Simulation summary

[vdW-DF3-opt1] Cs3RbCu2As2 in #6: unit-cell volume = 256.8 Å³, number of formula units Z = 1
[rev-vdW-DF2] Sr2ZnO2Cl2 in #12: unit-cell volume (Z = 2) = 284.7 Å³
[PBE+D3(BJ)] Hf2TiSe6 in #148: unit-cell volume (hexagonal axes) = 621.6 Å³, number of formula units Z = 3
[r²SCAN+U+rVV10] MoF5 in C2/m: unit-cell volume = 156.7 Å³, number of atoms in the cell = 12